DFT results

1. Zr4ZnC2Sb (space group P-6m2): DFT-r2SCAN ρ × λ (worst axis) 28.4 ×10⁻¹⁶ Ω m²
2. M'-lutetium tantalate (space group P2/c), Cl substitutional on O (Cl_O), site 4g at 0.25 0.08 0.59: r²SCAN with HSE06 band edges (remark: further charges may be stable) full width at half maximum of the emission band at 300 K for hole capture at charge 0 0.61 eV
3. VZrS2Se2 (space group P-3m1), at 2 GPa: revTPSS (remark: doubtful: the average over energy may be far from the value at the Fermi level itself, and can even change the other way) electronic DOS in a window of about ±0.2 eV centered on the Fermi energy 0.335 states/eV per atom, spin polarisation near the Fermi level 56.33 %
4. Ni6Pt5Ge (space group Immm): DFT-r2SCAN E_form -0.15 eV per atom